Simulation summary

orthorhombic BeHg2SSe2 (space group Cmc21, #36)
functional: PET-MAD-S 1.6 (machine-learned potential)
unit-cell volume (24 atoms): 561.2 Å³
volume per atom: 23.38 Å³

monoclinic Pd3InAs3 (space group P21, #4)
functional: r²SCAN+rVV10
unit-cell volume (56 atoms): 1006 Å³

cubic Ag7Cu (space group Fm-3m, #225)
functional: r2SCAN
unit-cell volume: 532.7 Å³
number of atoms in the cell: 32

monoclinic LuScSi2O7 (space group C2, #5)
functional: PBE
unit-cell volume (22 atoms): 268.9 Å³

monoclinic Sn5Ge4Si (space group Cm, #8)
functional: PBEsol
unit-cell volume: 563.0 Å³
number of formula units Z: 2

tetragonal CaBiReO6 (space group P-421m, #113)
functional: r2SCAN
unit-cell volume (Z = 2): 277.0 Å³
volume per atom: 15.39 Å³

Au8TeS3Se4 (space group P3m1)
functional: r²SCAN+D3(BJ)
unit-cell volume: 382.6 Å³
number of atoms in the cell: 16

tetragonal Tl2Ba2PbCu2O8 (space group I4/mmm, #139)
functional: r2SCAN
unit-cell volume (30 atoms): 463.5 Å³

orthorhombic YRu2P2 (space group Fmmm, #69)
functional: r2SCAN
unit-cell volume: 311.1 Å³
number of atoms in the cell: 20

orthorhombic magnesium germanium arsenide (space group Pna21, #33)
functional: PET-OMat-S+D3(BJ) (machine-learned potential)
unit-cell volume: 394.3 Å³
number of atoms in the cell: 16
volume per atom: 24.65 Å³

trigonal NaPb6GdTh8Cl48 (space group P-3, #147)
functional: r²SCAN+rVV10
unit-cell volume: 1964 Å³
number of atoms in the cell: 64
volume per atom: 30.68 Å³

rock salt rubidium bromide
functional: BLYP
unit-cell volume (8 atoms): 365.8 Å³

CaSnI4 (space group P2/m)
functional: HSE06
unit-cell volume (Z = 1): 275.9 Å³
volume per atom: 45.99 Å³

orthorhombic cobalt monosilicide (space group Pnma, #62)
functional: r²SCAN+SOC
unit-cell volume (Z = 4): 90.81 Å³

RbBF4 (space group F-43m)
functional: r2SCAN
unit-cell volume (Z = 4): 397.2 Å³
volume per atom: 16.55 Å³

rhombohedral manganese phosphorus triselenide (space group R-3, #148)
functional: rev-vdW-DF2
remark: not the ground state
unit-cell volume (hexagonal axes): 676.5 Å³
number of formula units Z: 6

PtAl3 (space group P21/m)
functional: EAM (force field)
remark: doubtful: it relaxed to a cell whose proportions differ from the given one's by over 8%
unit-cell volume (Z = 2): 124.3 Å³
volume per atom: 15.53 Å³

monoclinic V3IrPt2 (space group C2/m, #12)
functional: r2SCAN
unit-cell volume (Z = 2): 166.4 Å³

WTi5C4Si2 (space group P3m1)
functional: PBEsol
unit-cell volume: 140.2 Å³
number of formula units Z: 1

tetragonal BiCoO4 (space group I41md, #109)
functional: r²SCAN+U
unit-cell volume (24 atoms): 284.4 Å³
volume per atom: 11.85 Å³

monoclinic CuBiV2O7 (space group C2, #5)
functional: PET-OMAD-S (machine-learned potential)
unit-cell volume: 292.5 Å³
number of formula units Z: 2

monoclinic Co5Ni (space group C2/m, #12)
functional: r2SCAN
unit-cell volume (12 atoms): 128.5 Å³

cubic potassium hexafluoronickelate(IV) (space group Fm-3m, #225)
functional: r²SCAN+U
unit-cell volume (36 atoms): 519.8 Å³

tetragonal AgIn4 (space group I4/mmm, #139)
functional: PET-OMat-S (machine-learned potential)
remark: doubtful: it relaxed to a cell whose proportions differ from the given one's by over 8%
unit-cell volume (10 atoms): 250.7 Å³
volume per atom: 25.07 Å³